DFT results

r²SCAN gives BaSrAuZn (F-43m) a n(Ba 5p) per atom summed over filled states of 6.0, a normalized first moment of the occupied Ba 5p projected density of states about E_F of -13.91 eV, a n(Au 5d) per atom summed over filled states of 9.9, a normalized first moment of the occupied Au 5d projected density of states about E_F of -4.33 eV, a n(Zn 3d) per atom summed over filled states of 10 and a normalized first moment of the occupied Zn 3d projected density of states about E_F of -7.42 eV.
r²SCAN+rVV10 predicts that RbAg2BrCl2 (P21/m) has a n(Cl 3p) per atom summed over filled states of 5.7 and a Cl 3p-band center vs. VBM (occupied states) of -1.79 eV.
r²SCAN+U gives NpCeTl2O6 (Fm-3m) a n(Ce 4f) per atom summed over filled states of 0.9, a Ce 4f-band center vs. VBM (occupied states) of -1.79 eV, a n(Np 6d) per atom summed over filled states of 1.7, a Np 6d-band center vs. VBM (occupied states) of -3.82 eV, a n(Np 5f) per atom summed over filled states of 3.5 and a Np 5f-band center vs. VBM (occupied states) of -1.81 eV.
r²SCAN predicts that ordered Ag3In0.5Ga0.5 (R-3) has a n(Ag 4d) per atom summed over filled states of 9.8, a normalized first moment of the occupied Ag 4d projected density of states about E_F of -4.95 eV, a n(In 5s) per atom summed over filled states of 1.4, a normalized first moment of the occupied In 5s projected density of states about E_F of -5.74 eV, a n(In 5p) per atom summed over filled states of 2.6 and a normalized first moment of the occupied In 5p projected density of states about E_F of -3.03 eV.
r²SCAN+rVV10 gives Ag2La6ON (P21/c) a n(O 2p) per atom summed over filled states of 4.8, a normalized first moment of the occupied O 2p projected density of states about E_F of -5.19 eV, a n(N 2p) per atom summed over filled states of 3.9 and a normalized first moment of the occupied N 2p projected density of states about E_F of -3.21 eV.
r²SCAN predicts that Mn2Pt5Zn (Pbam) has a n(Mn 3d) per atom summed over filled states of 5.5, a normalized first moment of the occupied Mn 3d projected density of states about E_F of -2.98 eV, a n(Pt 5d) per atom summed over filled states of 9.1, a normalized first moment of the occupied Pt 5d projected density of states about E_F of -3.32 eV, a n(Zn 3d) per atom summed over filled states of 10 and a normalized first moment of the occupied Zn 3d projected density of states about E_F of -7.20 eV.
r²SCAN predicts that Al2Ag3Ca2 (C2/m) has a n(Ag 4d) per atom summed over filled states of 9.8, a normalized first moment of the occupied Ag 4d projected density of states about E_F of -5.22 eV, a n(Al 3p) per atom summed over filled states of 3.0 and a normalized first moment of the occupied Al 3p projected density of states about E_F of -2.23 eV.
r²SCAN+rVV10 predicts that RaMnBi2 (I4/mmm) has a n(Mn 3d) per atom summed over filled states of 5.4, a normalized first moment of the occupied Mn 3d projected density of states about E_F of -3.79 eV, a n(Bi 6s) per atom summed over filled states of 1.8, a normalized first moment of the occupied Bi 6s projected density of states about E_F of -10.64 eV, a n(Bi 6p) per atom summed over filled states of 4.2 and a normalized first moment of the occupied Bi 6p projected density of states about E_F of -2.15 eV.
r²SCAN gives Sc6Bi2As (P-62m) a n(Sc 3d) per atom summed over filled states of 2.0, a normalized first moment of the occupied Sc 3d projected density of states about E_F of -1.31 eV, a n(Bi 6s) per atom summed over filled states of 1.6, a normalized first moment of the occupied Bi 6s projected density of states about E_F of -11.47 eV, a n(Bi 6p) per atom summed over filled states of 3.9 and a normalized first moment of the occupied Bi 6p projected density of states about E_F of -3.12 eV.
r²SCAN predicts that Sr2AgGa7 (P-4m2) has a n(Ag 4d) per atom summed over filled states of 9.7, a normalized first moment of the occupied Ag 4d projected density of states about E_F of -5.24 eV, a n(Ga 4s) per atom summed over filled states of 1.1, a normalized first moment of the occupied Ga 4s projected density of states about E_F of -6.56 eV, a n(Ga 4p) per atom summed over filled states of 2.4 and a normalized first moment of the occupied Ga 4p projected density of states about E_F of -3.17 eV.
r²SCAN gives HoAs (Fm-3m) a n(Ho 5d) per atom summed over filled states of 2.0, a n(As 4s) per atom summed over filled states of 1.5, a normalized first moment of the occupied As 4s projected density of states about E_F of -10.42 eV, a n(As 4p) per atom summed over filled states of 3.9 and a normalized first moment of the occupied As 4p projected density of states about E_F of -2.34 eV.
r²SCAN+rVV10 gives C15H23NO5 (P1) a n(C 2p) per atom summed over filled states of 2.7, a C 2p-band center vs. VBM (occupied states) of -5.29 eV, a n(H 1s) per atom summed over filled states of 0.7, a H 1s-band center vs. VBM (occupied states) of -5.35 eV, a n(O 2p) per atom summed over filled states of 4.4 and an O 2p-band center vs. VBM (occupied states) of -3.98 eV.
r²SCAN+rVV10 gives 1T'-WTe2 (P21/m) a n(W 5d) per atom summed over filled states of 5.1, a normalized first moment of the occupied W 5d projected density of states about E_F of -2.77 eV, a n(Te 5s) per atom summed over filled states of 1.8, a normalized first moment of the occupied Te 5s projected density of states about E_F of -11.50 eV, a n(Te 5p) per atom summed over filled states of 4.1 and a normalized first moment of the occupied Te 5p projected density of states about E_F of -3.29 eV.
r²SCAN predicts that Ti2Y2O7 (P21) has a n(Y 4d) per atom summed over filled states of 1.1, an Y 4d-band center vs. VBM (occupied states) of -2.56 eV, a n(Ti 3d) per atom summed over filled states of 2.0, a Ti 3d-band center vs. VBM (occupied states) of -2.87 eV, a n(O 2p) per atom summed over filled states of 4.9 and an O 2p-band center vs. VBM (occupied states) of -1.97 eV.
r²SCAN predicts that Al3Au4ScLa2 (P-4m2) has a n(La 5d) per atom summed over filled states of 2.2, a normalized first moment of the occupied La 5d projected density of states about E_F of -2.12 eV, a n(La 4f) per atom summed over filled states of 0.1, a normalized first moment of the occupied La 4f projected density of states about E_F of -1.89 eV, a n(Sc 3d) per atom summed over filled states of 1.8 and a normalized first moment of the occupied Sc 3d projected density of states about E_F of -2.11 eV.
r²SCAN+rVV10 predicts that C10H22Cl2N2O4 (P-1) has a n(C 2p) per atom summed over filled states of 2.8, a C 2p-band center vs. VBM (occupied states) of -4.56 eV, a n(H 1s) per atom summed over filled states of 0.6, a H 1s-band center vs. VBM (occupied states) of -5.16 eV, a n(O 2p) per atom summed over filled states of 4.7 and an O 2p-band center vs. VBM (occupied states) of -2.36 eV.
r²SCAN predicts that ZrPu2NiS5 (Cmc21) has a n(S 3p) per atom summed over filled states of 4.5 and a normalized first moment of the occupied S 3p projected density of states about E_F of -4.00 eV.
r²SCAN predicts that SrPdAu4In (I-4m2) has a n(In 5p) per atom summed over filled states of 2.4 and a normalized first moment of the occupied In 5p projected density of states about E_F of -3.79 eV.
r²SCAN+rVV10 gives C8H10Li4O13 (C2221) a n(H 1s) per atom summed over filled states of 0.5, a H 1s-band center vs. VBM (occupied states) of -5.98 eV, a n(C 2p) per atom summed over filled states of 2.2, a C 2p-band center vs. VBM (occupied states) of -5.60 eV, a n(O 2p) per atom summed over filled states of 4.8 and an O 2p-band center vs. VBM (occupied states) of -3.27 eV.
r²SCAN gives Sn2RhSr (Cmcm) a n(Rh 4d) per atom summed over filled states of 8.6, a normalized first moment of the occupied Rh 4d projected density of states about E_F of -2.34 eV, a n(Sn 5s) per atom summed over filled states of 1.5, a normalized first moment of the occupied Sn 5s projected density of states about E_F of -7.47 eV, a n(Sn 5p) per atom summed over filled states of 2.9 and a normalized first moment of the occupied Sn 5p projected density of states about E_F of -2.79 eV.
r²SCAN predicts that AlNbFe2 (P4/mmm) has a n(Fe 3d) per atom summed over filled states of 6.8, a normalized first moment of the occupied Fe 3d projected density of states about E_F of -2.55 eV, a n(Nb 4d) per atom summed over filled states of 4.4, a normalized first moment of the occupied Nb 4d projected density of states about E_F of -2.97 eV, a n(Al 3p) per atom summed over filled states of 2.5 and a normalized first moment of the occupied Al 3p projected density of states about E_F of -3.55 eV.
r²SCAN+rVV10 gives RbMnBi (P4/nmm) a n(Bi 6p) per atom summed over filled states of 4.5 and a Bi 6p-band center vs. VBM (occupied states) of -1.81 eV.
r²SCAN+U predicts that Sc2NiGeO6 (R3) has a n(Ni 3d) per atom summed over filled states of 8.2, a Ni 3d-band center vs. VBM (occupied states) of -2.35 eV, a n(Sc 3d) per atom summed over filled states of 1.1, a Sc 3d-band center vs. VBM (occupied states) of -2.77 eV, a n(Ge 4s) per atom summed over filled states of 0.6 and a Ge 4s-band center vs. VBM (occupied states) of -7.41 eV.
r²SCAN predicts that MnIrSi (Pnma) has a n(Mn 3d) per atom summed over filled states of 5.6, a normalized first moment of the occupied Mn 3d projected density of states about E_F of -3.29 eV, a n(Ir 5d) per atom summed over filled states of 8.2, a normalized first moment of the occupied Ir 5d projected density of states about E_F of -3.88 eV, a n(Si 3p) per atom summed over filled states of 3.1 and a normalized first moment of the occupied Si 3p projected density of states about E_F of -4.81 eV.
r²SCAN predicts that VTiLa2N5 (Cmc21) has a n(V 3d) per atom summed over filled states of 3.2, a V 3d-band center vs. VBM (occupied states) of -3.14 eV, a n(N 2p) per atom summed over filled states of 4.0 and a N 2p-band center vs. VBM (occupied states) of -2.22 eV.
r²SCAN gives InMg4La5 (P4/mmm) a n(La 5d) per atom summed over filled states of 2.6, a normalized first moment of the occupied La 5d projected density of states about E_F of -1.14 eV, a n(La 4f) per atom summed over filled states of 0.1, a normalized first moment of the occupied La 4f projected density of states about E_F of -0.67 eV, a n(In 5s) per atom summed over filled states of 1.2 and a normalized first moment of the occupied In 5s projected density of states about E_F of -5.35 eV.
r²SCAN+rVV10 predicts that C10H18P2Pb (C2/c) has a n(Pb 6s) per atom summed over filled states of 1.9, a Pb 6s-band center vs. VBM (occupied states) of -6.84 eV, a n(Pb 6p) per atom summed over filled states of 1.7, a Pb 6p-band center vs. VBM (occupied states) of -1.63 eV, a n(C 2p) per atom summed over filled states of 3.3 and a C 2p-band center vs. VBM (occupied states) of -5.44 eV.
r²SCAN predicts that Rb2TcCl2F4 (C2/m) has a n(Rb 4p) per atom summed over filled states of 6.0, a Rb 4p-band center vs. VBM (occupied states) of -9.30 eV, a n(Tc 4d) per atom summed over filled states of 4.7, a Tc 4d-band center vs. VBM (occupied states) of -3.22 eV, a n(Cl 3p) per atom summed over filled states of 5.5 and a Cl 3p-band center vs. VBM (occupied states) of -2.43 eV.
r²SCAN predicts that GeIrO4 (Cmmm) has a n(Ge 4s) per atom summed over filled states of 0.6, a normalized first moment of the occupied Ge 4s projected density of states about E_F of -9.59 eV, a n(Ge 4p) per atom summed over filled states of 0.9, a normalized first moment of the occupied Ge 4p projected density of states about E_F of -6.68 eV, a n(Ir 5d) per atom summed over filled states of 6.7 and a normalized first moment of the occupied Ir 5d projected density of states about E_F of -3.43 eV.
r²SCAN predicts that Ru2MgO6 (P-31m) has a n(Ru 4d) per atom summed over filled states of 5.5, a Ru 4d-band center vs. VBM (occupied states) of -4.42 eV, a n(O 2p) per atom summed over filled states of 4.9 and an O 2p-band center vs. VBM (occupied states) of -3.54 eV.
r²SCAN predicts that Pd4LaSe2 (P42/mnm) has a n(Se 4p) per atom summed over filled states of 4.3 and a normalized first moment of the occupied Se 4p projected density of states about E_F of -4.85 eV.
r²SCAN gives Y3NiGa10 (Pmmm) a n(Y 4d) per atom summed over filled states of 2.0, a normalized first moment of the occupied Y 4d projected density of states about E_F of -2.41 eV, a n(Ni 3d) per atom summed over filled states of 8.9, a normalized first moment of the occupied Ni 3d projected density of states about E_F of -2.49 eV, a n(Ga 4s) per atom summed over filled states of 1.0 and a normalized first moment of the occupied Ga 4s projected density of states about E_F of -7.37 eV.